Calculated properties

Formula & Symmetry & Method & Remark & Result \\
\hline
monoclinic AgAsO$_2$ & #5 & r2SCAN & signs depend on the cell's orientation & piezoelectric coefficient d$_{14}$ -8.9 pC/N; piezoelectric coefficient d$_{16}$ -7.5 pC/N; piezoelectric coefficient d$_{21}$ 5.1 pC/N; piezoelectric coefficient d$_{22}$ -12.4 pC/N; piezoelectric coefficient d$_{23}$ 0.7 pC/N; piezoelectric coefficient d$_{25}$ -5.0 pC/N \\
monoclinic Bi$_6$ZnO$_8$(SO$_4$)$_2$ & #5 & r2SCAN & signs depend on the cell's orientation & piezoelectric coefficient d$_{34}$ 17.6 pC/N; piezoelectric coefficient d$_{36}$ 11.0 pC/N \\
BaAg2GeSeS3 & P1 & r2SCAN+rVV10 and r2SCAN & signs depend on the cell's orientation & piezoelectric coefficient d$_{11}$ -4.2 pC/N; piezoelectric coefficient d$_{12}$ 2.6 pC/N; piezoelectric coefficient d$_{13}$ -0.6 pC/N; piezoelectric coefficient d$_{14}$ -2.2 pC/N; piezoelectric coefficient d$_{15}$ 1.3 pC/N; piezoelectric coefficient d$_{16}$ 0.1 pC/N \\
orthorhombic BaLaGaO$_4$ (barium lanthanum gallium oxide) & #19 & r2SCAN & signs depend on the cell's orientation & piezoelectric coefficient d$_{14}$ 0.0 pC/N; piezoelectric coefficient d$_{25}$ -1.1 pC/N; piezoelectric coefficient d$_{36}$ 2.6 pC/N \\
tetragonal MgZrPd$_2$Sb$_2$ (magnesium zirconium palladium antimonide) & #122 & r2SCAN & signs depend on the cell's orientation & piezoelectric coefficient d$_{14}$ 4.0 pC/N; piezoelectric coefficient d$_{36}$ 5.1 pC/N \\
trigonal Zn$_3$MnS$_4$ (zinc manganese sulfide) & #156 & r2SCAN and HSE06 & signs depend on the cell's orientation & piezoelectric coefficient d$_{15}$ 4.9 pC/N; piezoelectric coefficient d$_{22}$ -0.3 pC/N; piezoelectric coefficient d$_{31}$ 1.4 pC/N; piezoelectric coefficient d$_{33}$ -2.2 pC/N \\
triclinic ScCrV$_2$O$_6$ (scandium chromium vanadium oxide) & #1 & r2SCAN+U and HSE06 & signs depend on the cell's orientation & piezoelectric coefficient d$_{21}$ 0.4 pC/N; piezoelectric coefficient d$_{22}$ -0.1 pC/N; piezoelectric coefficient d$_{23}$ 0.1 pC/N; piezoelectric coefficient d$_{24}$ 2.9 pC/N; piezoelectric coefficient d$_{25}$ 1.9 pC/N; piezoelectric coefficient d$_{26}$ 5.0 pC/N \\
tetragonal Ag$_3$F$_4$ (silver fluoride) & #122 & r2SCAN and HSE06 & signs depend on the cell's orientation & piezoelectric coefficient d$_{14}$ 13.9 pC/N; piezoelectric coefficient d$_{36}$ 6.4 pC/N \\
Na3SbO3 & I-43m & r2SCAN & signs depend on the cell's orientation & piezoelectric coefficient d$_{14}$ -1.2 pC/N \\
wurtzite-derived Zn$_3$MoN$_4$ & - & r2SCAN & signs depend on the cell's orientation & piezoelectric coefficient d$_{15}$ 2.1 pC/N; piezoelectric coefficient d$_{24}$ 5.1 pC/N; piezoelectric coefficient d$_{31}$ 2.2 pC/N; piezoelectric coefficient d$_{32}$ 1.5 pC/N; piezoelectric coefficient d$_{33}$ -3.8 pC/N \\
GaPSeS3 & P1 & r2SCAN & signs depend on the cell's orientation & piezoelectric coefficient d$_{31}$ -2.1 pC/N; piezoelectric coefficient d$_{32}$ 1.5 pC/N; piezoelectric coefficient d$_{33}$ 1.3 pC/N; piezoelectric coefficient d$_{34}$ 1.7 pC/N; piezoelectric coefficient d$_{35}$ 1.0 pC/N; piezoelectric coefficient d$_{36}$ -7.2 pC/N \\
trigonal CaSnTeO$_6$ & #149 & r2SCAN & signs depend on the cell's orientation & piezoelectric coefficient d$_{14}$ -1.1 pC/N; piezoelectric coefficient d$_{22}$ 1.2 pC/N \\
tetragonal Mg$_4$MnTe$_4$Se & #82 & r2SCAN+rVV10 and HSE06 & signs depend on the cell's orientation & piezoelectric coefficient d$_{14}$ 6.0 pC/N; piezoelectric coefficient d$_{15}$ 4.6 pC/N; piezoelectric coefficient d$_{31}$ 2.5 pC/N; piezoelectric coefficient d$_{36}$ 5.8 pC/N \\
rhombohedral Bi$_4$Te$_3$S$_3$ & #160 & r2SCAN+rVV10 and r2SCAN & signs depend on the cell's orientation & piezoelectric coefficient d$_{15}$ 25.8 pC/N; piezoelectric coefficient d$_{22}$ 7.3 pC/N; piezoelectric coefficient d$_{31}$ -0.4 pC/N; piezoelectric coefficient d$_{33}$ 10.5 pC/N \\
Ca4P6N12S & I-43m & r2SCAN & signs depend on the cell's orientation & piezoelectric coefficient d$_{14}$ 16.1 pC/N \\
triclinic AgVP$_2$Se$_6$ & #1 & r2SCAN+rVV10 and HSE06 & signs depend on the cell's orientation & piezoelectric coefficient d$_{31}$ -0.2 pC/N; piezoelectric coefficient d$_{32}$ 0.2 pC/N; piezoelectric coefficient d$_{33}$ -1.0 pC/N; piezoelectric coefficient d$_{34}$ -3.3 pC/N; piezoelectric coefficient d$_{35}$ 0.3 pC/N; piezoelectric coefficient d$_{36}$ 0.3 pC/N \\